r²SCAN with spin–orbit coupling predicts that electrons in Ba3Hf2O7 (I4/mmm) has a Seebeck coefficient at 300 K (doping 1e+18 per cm³) of -514 μV/K, a Seebeck coefficient at 300 K (doping 1e+19 per cm³) of -319 μV/K, a Seebeck coefficient at 300 K (doping 1e+20 per cm³) of -158 μV/K and a Seebeck coefficient at 300 K (doping 1e+21 per cm³) of -59 μV/K.
HSE06 with spin–orbit coupling gives holes in Na2Pd(SeO4)2 (P-1) (remark: The holes are so heavy that they may hop rather than move in bands, which the calculation assumes) a Seebeck coefficient at 300 K (doping 1e+18 per cm³) of 797 μV/K, a Seebeck coefficient at 300 K (doping 1e+19 per cm³) of 598 μV/K, a Seebeck coefficient at 300 K (doping 1e+20 per cm³) of 399 μV/K and a Seebeck coefficient at 300 K (doping 1e+21 per cm³) of 196 μV/K.
r²SCAN with spin–orbit coupling gives conduction electrons in BaO8V2Zr (P-3m1, no. 164) a Seebeck coefficient at 300 K (doping 1e+18 per cm³) of -582 μV/K, a Seebeck coefficient at 300 K (doping 1e+19 per cm³) of -386 μV/K, a Seebeck coefficient at 300 K (doping 1e+20 per cm³) of -205 μV/K and a Seebeck coefficient at 300 K (doping 1e+21 per cm³) of -72 μV/K.
HSE06 with spin–orbit coupling predicts that conduction electrons in BaOTeZn (P6_3mc, no. 186) has a Seebeck coefficient at 300 K (doping 1e+18 per cm³) of -316 μV/K, a Seebeck coefficient at 300 K (doping 1e+19 per cm³) of -143 μV/K, a Seebeck coefficient at 300 K (doping 1e+20 per cm³) of -99 μV/K and a Seebeck coefficient at 300 K (doping 1e+21 per cm³) of -34 μV/K.
r²SCAN with spin–orbit coupling gives conduction electrons in CsCuO (Cmcm, no. 63) (remark: The undoped crystal's own electrons and holes change the coefficient by 10 μV/K or more up to 10¹⁸ per cm³ at 900 K, and the second set's often at heavier doping and lower temperature too. Those values hang on the gap, and on giving electrons and holes the same relaxation time. r2SCAN usually makes a gap too narrow. HSE06 gives these bands a gap of 2.20 eV) a Seebeck coefficient at 300 K (doping 1e+18 per cm³) of -537 μV/K, a Seebeck coefficient at 300 K (doping 1e+19 per cm³) of -341 μV/K, a Seebeck coefficient at 300 K (doping 1e+20 per cm³) of -162 μV/K and a Seebeck coefficient at 300 K (doping 1e+21 per cm³) of -44 μV/K.
HSE06 with spin–orbit coupling predicts that electrons in kalsilite (KAlSiO4) (P63) has a Seebeck coefficient at 300 K (doping 1e+18 per cm³) of -402 μV/K, a Seebeck coefficient at 300 K (doping 1e+19 per cm³) of -211 μV/K and a Seebeck coefficient at 300 K (doping 1e+20 per cm³) of -68 μV/K.
HSE06 with spin–orbit coupling gives hole transport in Cs2Hg3S8Sn2 (P-1, no. 2) a Seebeck coefficient at 300 K (doping 1e+18 per cm³) of 577 μV/K, a Seebeck coefficient at 300 K (doping 1e+19 per cm³) of 380 μV/K, a Seebeck coefficient at 300 K (doping 1e+20 per cm³) of 194 μV/K and a Seebeck coefficient at 300 K (doping 1e+21 per cm³) of 63 μV/K.
HSE06 with spin–orbit coupling predicts that conduction electrons in ilmenite-type silver antimonate has a Seebeck coefficient at 300 K (doping 1e+18 per cm³) of -330 μV/K, a Seebeck coefficient at 300 K (doping 1e+19 per cm³) of -149 μV/K and a Seebeck coefficient at 300 K (doping 1e+20 per cm³) of -40 μV/K.
r²SCAN with spin–orbit coupling predicts that hole transport in O8Se2SrZn (R-3, no. 148) (remark: The holes are so heavy that they may hop rather than move in bands, which the calculation assumes) has a Seebeck coefficient at 300 K (doping 1e+18 per cm³) of 818 μV/K, a Seebeck coefficient at 300 K (doping 1e+19 per cm³) of 620 μV/K, a Seebeck coefficient at 300 K (doping 1e+20 per cm³) of 421 μV/K and a Seebeck coefficient at 300 K (doping 1e+21 per cm³) of 222 μV/K.
HSE06 with spin–orbit coupling gives holes in TaSbF10 (P-1) (remark: The holes are so heavy that they may hop rather than move in bands, which the calculation assumes) a Seebeck coefficient at 300 K (doping 1e+18 per cm³) of 769 μV/K, a Seebeck coefficient at 300 K (doping 1e+19 per cm³) of 571 μV/K, a Seebeck coefficient at 300 K (doping 1e+20 per cm³) of 374 μV/K and a Seebeck coefficient at 300 K (doping 1e+21 per cm³) of 187 μV/K.
HSE06 with spin–orbit coupling gives electrons in Ag3(SO4)F (P-43m) a Seebeck coefficient at 300 K (doping 1e+18 per cm³) of -390 μV/K, a Seebeck coefficient at 300 K (doping 1e+19 per cm³) of -200 μV/K and a Seebeck coefficient at 300 K (doping 1e+20 per cm³) of -61 μV/K.
HSE06 with spin–orbit coupling predicts that hole transport in molybdenum trioxide (Cmcm, no. 63) has a Seebeck coefficient at 300 K (doping 1e+18 per cm³) of 673 μV/K, a Seebeck coefficient at 300 K (doping 1e+19 per cm³) of 475 μV/K, a Seebeck coefficient at 300 K (doping 1e+20 per cm³) of 276 μV/K and a Seebeck coefficient at 300 K (doping 1e+21 per cm³) of 87 μV/K.
HSE06 with spin–orbit coupling predicts that conduction electrons in Au3RbSe2 (P-3m1, no. 164) has a Seebeck coefficient at 300 K (doping 1e+18 per cm³) of -435 μV/K, a Seebeck coefficient at 300 K (doping 1e+19 per cm³) of -240 μV/K, a Seebeck coefficient at 300 K (doping 1e+20 per cm³) of -74 μV/K and a Seebeck coefficient at 300 K (doping 1e+21 per cm³) of -37 μV/K.
HSE06 with spin–orbit coupling gives conduction electrons in barium magnesium orthosilicate (P6_3, no. 173) a Seebeck coefficient at 300 K (doping 1e+18 per cm³) of -391 μV/K, a Seebeck coefficient at 300 K (doping 1e+19 per cm³) of -204 μV/K and a Seebeck coefficient at 300 K (doping 1e+20 per cm³) of -70 μV/K.
r²SCAN with spin–orbit coupling predicts that electrons in BaH2 (Pnma) has a Seebeck coefficient at 300 K (doping 1e+18 per cm³) of -558 μV/K, a Seebeck coefficient at 300 K (doping 1e+19 per cm³) of -361 μV/K, a Seebeck coefficient at 300 K (doping 1e+20 per cm³) of -176 μV/K and a Seebeck coefficient at 300 K (doping 1e+21 per cm³) of -52 μV/K.
HSE06 with spin–orbit coupling predicts that hole transport in cesium dihydrogen arsenate (Fdd2, no. 43) (remark: The holes are so heavy that they may hop rather than move in bands, which the calculation assumes) has a Seebeck coefficient at 300 K (doping 1e+18 per cm³) of 765 μV/K, a Seebeck coefficient at 300 K (doping 1e+19 per cm³) of 566 μV/K, a Seebeck coefficient at 300 K (doping 1e+20 per cm³) of 369 μV/K and a Seebeck coefficient at 300 K (doping 1e+21 per cm³) of 179 μV/K.
HSE06 with spin–orbit coupling gives conduction electrons in GePdTi (Pnma, no. 62) a Seebeck coefficient at 300 K (doping 1e+18 per cm³) of 5 μV/K, a Seebeck coefficient at 300 K (doping 1e+19 per cm³) of 0 μV/K, a Seebeck coefficient at 300 K (doping 1e+20 per cm³) of -35 μV/K and a Seebeck coefficient at 300 K (doping 1e+21 per cm³) of -28 μV/K.
HSE06 with spin–orbit coupling predicts that holes in Na2PdF4 (P21/c) has a Seebeck coefficient at 300 K (doping 1e+18 per cm³) of 737 μV/K, a Seebeck coefficient at 300 K (doping 1e+19 per cm³) of 539 μV/K, a Seebeck coefficient at 300 K (doping 1e+20 per cm³) of 341 μV/K and a Seebeck coefficient at 300 K (doping 1e+21 per cm³) of 144 μV/K.
r²SCAN with spin–orbit coupling gives hole transport in Cl8Hg2PdRb2 (C2/m, no. 12) (remark: The holes are so heavy that they may hop rather than move in bands, which the calculation assumes) a Seebeck coefficient at 300 K (doping 1e+18 per cm³) of 712 μV/K, a Seebeck coefficient at 300 K (doping 1e+19 per cm³) of 514 μV/K, a Seebeck coefficient at 300 K (doping 1e+20 per cm³) of 315 μV/K and a Seebeck coefficient at 300 K (doping 1e+21 per cm³) of 108 μV/K.
r²SCAN with spin–orbit coupling gives hole transport in delafossite copper scandium oxide (R-3m, no. 166) a Seebeck coefficient at 300 K (doping 1e+18 per cm³) of 797 μV/K, a Seebeck coefficient at 300 K (doping 1e+19 per cm³) of 598 μV/K, a Seebeck coefficient at 300 K (doping 1e+20 per cm³) of 400 μV/K and a Seebeck coefficient at 300 K (doping 1e+21 per cm³) of 206 μV/K.
HSE06 with spin–orbit coupling gives hole transport in LiNa3O7P2 (C222_1, no. 20) (remark: The holes are so heavy that they may hop rather than move in bands, which the calculation assumes) a Seebeck coefficient at 300 K (doping 1e+18 per cm³) of 738 μV/K, a Seebeck coefficient at 300 K (doping 1e+19 per cm³) of 540 μV/K, a Seebeck coefficient at 300 K (doping 1e+20 per cm³) of 344 μV/K and a Seebeck coefficient at 300 K (doping 1e+21 per cm³) of 161 μV/K.
HSE06 with spin–orbit coupling gives hole transport in BaBi2Sr2 (P-3m1, no. 164) a Seebeck coefficient at 300 K (doping 1e+18 per cm³) of 441 μV/K, a Seebeck coefficient at 300 K (doping 1e+19 per cm³) of 252 μV/K and a Seebeck coefficient at 300 K (doping 1e+20 per cm³) of 102 μV/K.
HSE06 with spin–orbit coupling gives conduction electrons in 4H-cadmium bromide a Seebeck coefficient at 300 K (doping 1e+18 per cm³) of -330 μV/K, a Seebeck coefficient at 300 K (doping 1e+19 per cm³) of -148 μV/K and a Seebeck coefficient at 300 K (doping 1e+20 per cm³) of -43 μV/K.
HSE06 with spin–orbit coupling gives conduction electrons in CaF8Mg2Zn (Cmmm, no. 65) a Seebeck coefficient at 300 K (doping 1e+18 per cm³) of -416 μV/K, a Seebeck coefficient at 300 K (doping 1e+19 per cm³) of -224 μV/K and a Seebeck coefficient at 300 K (doping 1e+20 per cm³) of -74 μV/K.
r²SCAN with spin–orbit coupling gives conduction electrons in AgAsSe2 (R-3m, no. 166) (remark: The undoped crystal's own electrons and holes change the coefficient by 10 μV/K or more up to 10¹⁹ per cm³ at 300 K, up to 10²⁰ at 600 K and up to 10²⁰ at 900 K, and the second set's often at heavier doping and lower temperature too. Those values hang on the gap, and on giving electrons and holes the same relaxation time. r2SCAN usually makes a gap too narrow. HSE06 gives these bands a gap of 0.36 eV) a Seebeck coefficient at 300 K (doping 1e+18 per cm³) of -82 μV/K, a Seebeck coefficient at 300 K (doping 1e+19 per cm³) of -236 μV/K, a Seebeck coefficient at 300 K (doping 1e+20 per cm³) of -131 μV/K and a Seebeck coefficient at 300 K (doping 1e+21 per cm³) of -39 μV/K.
r²SCAN with spin–orbit coupling predicts that electrons in AuF (P21/m) (remark: The undoped crystal's own electrons and holes change the coefficient by 10 μV/K or more up to 10²⁰ per cm³ at 300 K, up to 10²¹ at 600 K and up to 10²¹ at 900 K, and the second set's often at heavier doping and lower temperature too. Those values, of which some even have their sign reversed, hang on the overlap, and on giving electrons and holes the same relaxation time. r2SCAN can close a real gap. HSE06 gives these bands a gap of 0.23 eV) has a Seebeck coefficient at 300 K (doping 1e+18 per cm³) of 11 μV/K, a Seebeck coefficient at 300 K (doping 1e+19 per cm³) of 8 μV/K, a Seebeck coefficient at 300 K (doping 1e+20 per cm³) of -20 μV/K and a Seebeck coefficient at 300 K (doping 1e+21 per cm³) of -62 μV/K.
HSE06 with spin–orbit coupling predicts that conduction electrons in Cd2SeTe2Zn (Cmc2_1, no. 36) has a Seebeck coefficient at 300 K (doping 1e+18 per cm³) of -216 μV/K and a Seebeck coefficient at 300 K (doping 1e+19 per cm³) of -72 μV/K.
HSE06 with spin–orbit coupling gives hole transport in GaLaO6Te (P-31c, no. 163) a Seebeck coefficient at 300 K (doping 1e+18 per cm³) of 754 μV/K, a Seebeck coefficient at 300 K (doping 1e+19 per cm³) of 556 μV/K, a Seebeck coefficient at 300 K (doping 1e+20 per cm³) of 358 μV/K and a Seebeck coefficient at 300 K (doping 1e+21 per cm³) of 167 μV/K.
r²SCAN with spin–orbit coupling gives hole transport in BBr2KO3Zn2 (R32, no. 155) a Seebeck coefficient at 300 K (doping 1e+18 per cm³) of 676 μV/K, a Seebeck coefficient at 300 K (doping 1e+19 per cm³) of 478 μV/K, a Seebeck coefficient at 300 K (doping 1e+20 per cm³) of 280 μV/K and a Seebeck coefficient at 300 K (doping 1e+21 per cm³) of 94 μV/K.
HSE06 with spin–orbit coupling predicts that conduction electrons in barium hexafluorohafnate (Cmme, no. 67) has a Seebeck coefficient at 300 K (doping 1e+18 per cm³) of -590 μV/K, a Seebeck coefficient at 300 K (doping 1e+19 per cm³) of -393 μV/K, a Seebeck coefficient at 300 K (doping 1e+20 per cm³) of -212 μV/K and a Seebeck coefficient at 300 K (doping 1e+21 per cm³) of -84 μV/K.
r²SCAN with spin–orbit coupling gives hole transport in orthorhombic cadmium stannate (remark: The undoped crystal's own electrons and holes change the coefficient by 10 μV/K or more up to 10¹⁸ per cm³ at 900 K, and the second set's often at heavier doping and lower temperature too. Those values hang on the gap, and on giving electrons and holes the same relaxation time. r2SCAN usually makes a gap too narrow. HSE06 gives these bands a gap of 2.05 eV) a Seebeck coefficient at 300 K (doping 1e+18 per cm³) of 746 μV/K, a Seebeck coefficient at 300 K (doping 1e+19 per cm³) of 548 μV/K, a Seebeck coefficient at 300 K (doping 1e+20 per cm³) of 350 μV/K and a Seebeck coefficient at 300 K (doping 1e+21 per cm³) of 157 μV/K.
HSE06 with spin–orbit coupling predicts that conduction electrons in NiRuSb2Zr2 (I-42d, no. 122) has a Seebeck coefficient at 300 K (doping 1e+18 per cm³) of -496 μV/K, a Seebeck coefficient at 300 K (doping 1e+19 per cm³) of -301 μV/K, a Seebeck coefficient at 300 K (doping 1e+20 per cm³) of -128 μV/K and a Seebeck coefficient at 300 K (doping 1e+21 per cm³) of -35 μV/K.